Computed values

tetragonal VSn4 [#121] (uniaxial strain ε = +1% along [100]) was studied in PET-OMat-S (machine-learned potential), where its volume equals 24.9 Å^3/atom.